DFT (PBE) gives LaNaO6Zr2 [P4/mmm, tetragonal] a cell volume (Z = 1) of 140.6 Å³.
r2SCAN meta-GGA predicts that As3Ga5P2 [R3m, rhombohedral] has a unit cell volume (hexagonal axes) of 651.5 Å³ and a number of atoms in the cell of 30.
r2SCAN meta-GGA gives MnCu [P4/mmm] (remark: doubtful: it relaxed to a cell whose proportions differ from the given one's by over 8%) a cell volume V of 25.88 Å³, a number of atoms in the cell of 2 and a volume per atom of 12.94 Å³.
DFT (PBEsol) gives CLaN2O2Y [P3m1, trigonal] a unit cell volume of 104.8 Å³ and a number of formula units Z of 1.
r2SCAN meta-GGA gives LuAl7Ta16O48 [Fmmm] a conventional cell volume (Z = 4) of 3145 Å³.
DFT (PBEsol) gives CdMgS2 [P4/mmm, tetragonal] a cell volume V (4 atoms) of 74.66 Å³.
r²SCAN+rVV10 gives CuNO6W [P-1, triclinic] a conventional cell volume (72 atoms) of 856.8 Å³ and a volume per atom of 11.90 Å³.
r2SCAN meta-GGA gives RuSn2Sr [P2_1/m, monoclinic] a cell volume V (8 atoms) of 207.8 Å³ and a volume per atom of 25.97 Å³.
rMS-RPBEl predicts that Au3RhTi2 [P4mm, tetragonal] has a cell volume V (6 atoms) of 96.68 Å³ and a volume per atom of 16.11 Å³.
MACE-MPA-0 (machine-learned potential) predicts that AuGaI4 [I-4, tetragonal] (remark: doubtful: it relaxed to a cell whose proportions differ from the given one's by over 8%) has a volume of the unit cell (Z = 2) of 534.6 Å³ and a volume per atom of 44.55 Å³.
r2SCAN meta-GGA gives Cd2MgTe3 [P3m1, trigonal] a unit cell volume of 208.4 Å³ and a number of atoms in the cell of 6.
MACE-MPA-0 (machine-learned potential) gives PtSi [P2_13, cubic] a volume of the conventional unit cell (Z = 4) of 118.7 Å³.
rSCAN predicts that Cd2Pd [I4/mcm, tetragonal] has a cell volume (Z = 4) of 237.7 Å³.
optPBE-vdW gives BeZnSn2N4 [I-4] a unit cell volume of 202.1 Å³ and a number of formula units Z of 2.
rev-vdW-DF2 predicts that ClIPtTe [P2_1/m, monoclinic] has a unit cell volume (Z = 2) of 205.6 Å³.
r2SCAN meta-GGA predicts that Ca2Cs2O12S3 [P2_13, cubic] has a cell volume V (76 atoms) of 1240 Å³.
r2SCAN meta-GGA predicts that GeSi3Sn [C2/m, monoclinic] has a volume of the conventional unit cell of 463.2 Å³ and a number of atoms in the cell of 20.
PET-MAD-S 1.6+D3(BJ) (machine-learned potential) predicts that Be4Br3I5 [P1, triclinic] has a unit cell volume of 379.8 Å³ and a number of formula units Z of 1.
r2SCAN meta-GGA predicts that CGe4Si5 [R3m, rhombohedral] has a unit cell volume (hexagonal axes) of 572.5 Å³, a number of atoms in the cell of 30 and a volume per atom of 19.08 Å³.
DFT (PBEsol) predicts that AgTe2Tm6 [P-62m, hexagonal] has a cell volume of 226.5 Å³ and a number of formula units Z of 1.
HISS gives Zr4CuPdAs6 [I-42m] a volume of the unit cell of 442.5 Å³ and a number of atoms in the cell of 24.
r²SCAN+U predicts that Ca2NpO6Pb [R3, rhombohedral] has a conventional cell volume (hexagonal axes) of 468.0 Å³ and a number of atoms in the cell of 30.
DFT (PBE) gives Ac2O3 [P-3m1, trigonal] a cell volume of 92.90 Å³ and a number of formula units Z of 1.
DFT (PBEsol) gives Ca6O4SSe [P-3m1, trigonal] a unit cell volume of 198.4 Å³, a number of atoms in the cell of 12 and a volume per atom of 16.53 Å³.
r²SCAN+rVV10 gives SbSe4Tl3 [I-43m, cubic] a unit cell volume (16 atoms) of 486.4 Å³ and a volume per atom of 30.40 Å³.
HSE06 hybrid DFT gives Cu4PtTi [F-43m, cubic] a unit cell volume (Z = 4) of 307.9 Å³ and a volume per atom of 12.83 Å³.
DFT (PBE) gives Al2GaInO8Si [Cm, monoclinic] a unit-cell volume (Z = 2) of 279.6 Å³.
r²SCAN+rVV10 predicts that La2OSn [P4/nmm, tetragonal] has a cell volume (8 atoms) of 210.6 Å³ and a volume per atom of 26.32 Å³.
DFT (PBEsol) predicts that GeIr2LaP [P4/nmm, tetragonal] has a volume of the unit cell of 172.9 Å³ and a number of formula units Z of 2.
r2SCAN meta-GGA gives CdGa4SSb4 [R3m, rhombohedral] a cell volume V (hexagonal axes, Z = 3) of 846.8 Å³.
r2SCAN meta-GGA predicts that MoNb2W5 [Immm, orthorhombic] has a volume of the unit cell (16 atoms) of 260.9 Å³.
r2SCAN meta-GGA gives C2ScTi [I4_1/amd, tetragonal] a unit-cell volume of 181.3 Å³ and a number of formula units Z of 4.